First-principles data

When Np<sub>2</sub>C<sub>3</sub> (#220) is calculated with r2SCAN meta-GGA, the electron occupation of the 6d subshell per neptunium atom is 2.2, the E<sub>F</sub>-referenced center of mass of the occupied Np 6d partial DOS is -3.59 eV, the electron occupation of the 5f subshell per neptunium atom is 4.0, the E<sub>F</sub>-referenced center of mass of the occupied Np 5f partial DOS is -0.94 eV, the electron occupation of the 2p subshell per carbon atom is 2.9 and the E<sub>F</sub>-referenced center of mass of the occupied C 2p partial DOS is -4.28 eV. We ran r²SCAN+U on Ca<sub>2</sub>CrNb<sub>2</sub>O<sub>8</sub> (#2) and found that its band gap pressure coefficient is -114 meV/GPa, its calculated band-gap deformation potential dE_g/d ln V is 9.32 eV, its calculated direct-gap volume deformation potential a<sub>V</sub> is 9.32 eV, its log-log slope of magnetic moment versus volume is 0.22 and its bulk modulus (K) is 81.8 GPa. When ScCu<sub>3</sub>Ga<sub>2</sub> (#191) is calculated with r2SCAN meta-GGA (remark: the magnetic order is undecided), the net spin moment is 0.01 Bohr magnetons per atom. When NiAgCu<sub>6</sub> (#10) is calculated with EAM (force field), the volume per atom is 12.6 Å3/atom.